HSE06 gives substitutional iron on the gallium site in GaN (remark: shallow levels aren't counted) a maximum stable charge of 0 e and a lowest stable net charge of -1 e.